First-principles data

According to r²SCAN, Ba2Sc2O5 (Pbam) (at 8 GPa) has a volume of 14.7 Å³ per atom.

According to r²SCAN, tetragonal Hf5Rh4Zn (P4/mmm) has a colour CIELAB (L*) of 76, a colour CIELAB (a*) of 0.00, a colour CIELAB (b*) of 14 and a colour CIELAB (C*) of 14.